[DFT (r2SCAN)] Hf2FeSb (space group P21/m): bulk resistivity times mean free path along the axis where the product is largest = 51.4 ×10⁻¹⁶ Ω m²
[DFT (r2SCAN)] Pd-Au-In compound Pd3AuIn (space group Cmcm): bulk resistivity times mean free path along the axis where the product is largest = 13.7 ×10⁻¹⁶ Ω m²